* SrCaMnTiO6 (Pma2): r2SCAN+U average volume per atom 11.2 Å³ per atom
* hexagonal Li$_4$Zn$_3$ (P6/mmm, #191): rMS-RPBEl (remark: doubtful: it includes the strain energy of another functional's geometry) enthalpy of formation -0.14 eV per atom
* triclinic ZnGa$_2$Te$_3$Se (P1, #1), holes: HSE06+SOC maximum power factor per unit relaxation time (PF/τ) for Seebeck magnitudes ≥ 100 μV/K at 300 K 4.1 ×10¹⁰ W/(m K² s), maximum power factor per unit relaxation time (PF/τ) for Seebeck magnitudes ≥ 100 μV/K at 600 K 20 ×10¹⁰ W/(m K² s)
* orthorhombic MgMnF$_4$ (Cmmm, #65): r2SCAN+U shifted to the HSE06 gap real part of the refractive index for E ∥ a at 589 nm 1.44, refractive index n$_b$ at 589 nm 1.43, refractive index along the c axis at 589 nm 1.45; vs lab value: MgMnF4 (phase not stated): refractive index 1.42 (at 589 nm, middle principal value), refractive index 1.452 (at 589 nm, greatest principal value)
* rhombohedral NaAmS$_2$ (R$\bar{3}$m, #166): DFT (r2SCAN) first-neighbor distance r(Am–S) 2.80 angstrom, first-neighbor distance r(Na–S) 2.95 angstrom
* monoclinic Ba$_2$Cd$_2$Sb$_3$ (C2/m, #12): r2SCAN+rVV10 rms displacement of Ba along the a axis at 298 K 0.113 angstrom, rms displacement u$_{rms}$ of Ba along [010] at T = 298 K 0.108 angstrom, root mean square atomic displacement (Ba, ∥ c, 298 K) 0.105 angstrom, rms displacement of Cd along the a axis at 298 K 0.128 angstrom, rms displacement u$_{rms}$ of Cd along [010] at T = 298 K 0.120 angstrom, root mean square atomic displacement (Cd, ∥ c, 298 K) 0.122 angstrom
* Cmcm Sr3Sn2O7(100) on P4/nmm BaHfN2(001): r2SCAN+rVV10 work per unit area to separate the interface into two free surfaces 1.58 J m⁻², shortest nearest-neighbour distance across the interface 2.49 angstrom, dipole-induced potential shift at the interface 0.556 eV
* tetragonal ordered CdSe$_{0.5}$S$_{0.5}$ (I$\bar{4}$2d, #122): r2SCAN+SOC intrinsic thermopower at 900 K -500 μV K⁻¹